{"compound": "ZrTiGe", "space_group": "I4/mmm, tetragonal", "method": "PBEsol+DMFT", "γ [mJ/(mol K²)]": 9.387}
{"compound": "Co12In4C3", "space_group": "P4/mmm, tetragonal", "method": "r2SCAN meta-GGA", "formation energy relative to the convex hull [meV per atom]": 129, "cohesive energy [eV atom⁻¹]": 4.57, "electronic density of states at the Fermi level N(E_F) [per eV per atom]": 0.43, "bare linear specific-heat coefficient γ_b [mJ/(mol K²)]": 19.2, "volumetric mass density [g/cc]": 9.05}